{"compound": "OV⁰ (3C-SiC host, strain in %: +1.5, −0.5, 0)", "method": "ΔSCF r2SCAN", "zero-phonon energy E_ZPL [eV]": 1.082}